First-principles data

compound, symmetry, method, transverse speed of sound in a polycrystal [km/s], elastic Debye temperature [K]
ordered Sr0.5Ca0.5Pd2P2, Cmmm, PET-OMAD-S (machine-learned potential), 2.797, 363.9
La4AsP3, Pm-3m, DFT-PBEsol, 2.849, 313.5